The (111) surface plane of Zn₃P₂S₈ (P4̄n2, tetragonal) (4 S termination above 3 Zn, from the bulk band edges) was studied in r2SCAN meta-GGA, where its surface ionization potential (IP) equals 6.27 eV.

Within r2SCAN meta-GGA, löllingite (FeAs₂) is found to have a number of electrons in occupied 3d states per Fe atom of 7.0, an iron 3d band centre (filled states only, valence band top at zero) of -1.36 eV, a number of electrons in occupied 4s states per As atom of 1.7, an arsenic 4s band centre (filled states only, valence band top at zero) of -10.79 eV, a number of electrons in occupied 4p states per As atom of 3.4 and an arsenic 4p band centre (filled states only, valence band top at zero) of -3.42 eV.

Ag₅In₃ (Cmmm, orthorhombic) was studied in r2SCAN meta-GGA, where its absorption cross section per unit volume of a small sphere in water from 400 to 700 nm equals 12 μm²/μm³ and its absorption cross section per unit volume of a small sphere in water from 700 to 1350 nm equals 1.7 μm²/μm³.

Within r2SCAN+rVV10+SOC, GeCl3F3Si (C2/m) (remark: doubtful) is found to have a harmonic mean of the directional hole effective masses of 1.655 m_e.

ordered Hg₀.₂₅Cd₀.₇₅Se (P4̄3m, cubic) was studied in r2SCAN+rVV10, where its shortest Cd–Se distance equals 2.64 Å and its shortest Hg–Se distance equals 2.66 Å.

perovskite GdCrO₃ was studied in r2SCAN+U, where its energy above the convex hull equals 0.0 meV atom⁻¹ and its density ρ equals 7.63 g/cm3. Measurements on it find a density of 7.662 g/cm³ (perovskite, from unit-cell volume).

Ba₂Mg₅Ag₄ (Fmmm, orthorhombic) was studied in r2SCAN meta-GGA, where its ρ × λ (worst axis) equals 24.6 ×10⁻¹⁶ Ω m².

chalcopyrite BeSiN₂ was studied in HSE06 hybrid DFT, where its calculated bandgap equals 4.89 eV.

LiCaIrH6 (F-43m) was studied in r2SCAN + spin-orbit coupling, where its valence-band spin splitting equals 39 meV, its conduction-electron spin splitting equals 0.00 meV and its linear spin-splitting coefficient of the conduction band equals 0.14 eV Å.

Cs₃Eu₂Cl₉ (P3̄m1, trigonal) was studied in r2SCAN+rVV10, where its μ_0M equals 0.31 T.

L12 Pt₃In (Pm3̄m, cubic) was studied in r2SCAN meta-GGA, where its ε′(633 nm) equals 3.1 and its imaginary permittivity ε″ at 633 nm equals 42.

Within PBE0, Ca₄HfTi₃Si₄O₂₀ (P1̄, triclinic) is found to have a calculated bandgap of 5.72 eV.

Within r2SCAN+rVV10, Ba₂ScAlSe₅ (Cmc2₁, orthorhombic) (evaluated at temperature T = 300 K) is found to have a lattice contribution to the thermal conductivity along a within one grain of size 100 nm of 2.7 W/mK, a lattice contribution to the thermal conductivity along b within one grain of size 100 nm of 0.65 W/mK and a lattice thermal conductivity κ_L of an individual 100 nm crystallite along the c axis of 0.96 W/mK.

C₁₂H₁₆Cl₂O₂ (P2₁/c, monoclinic) was studied in r2SCAN+rVV10, where its effective mass of electrons equals 9.00 m_e.

Within r2SCAN+U, AgMn₃O₈ (C2/m, monoclinic) (evaluated at temperature T = 600 K) is found to have a κ_lat (a axis) of 2.3 W/mK, a phonon thermal conductivity along b of 2.7 W/mK and a lattice thermal conductivity along the c axis of 1.7 W/mK.

Within r2SCAN+rVV10 with HSE06 band edges, Se-site O (O_Se) in BaSe₃ (P4̄2₁m, tetragonal) (site multiplicity 4, Wyckoff letter e, coordinates 0.19 0.69 0.48) is found to have a no-phonon line energy for hole trapping by the defect in charge state -2 of 1.43 eV, a Franck–Condon shift for hole capture at charge -2 of 0.71 eV, an average phonon energy for hole capture in charge state -2 of 19 meV, a lower-bound Huang-Rhys factor for capture of a hole by the defect with charge -2 of 38.4, a classical hole capture barrier from the configuration coordinate diagram (initial charge -2) of 0.18 eV and a peak emission energy E_em for hole capture at charge -2 (if radiative) of 0.71 eV.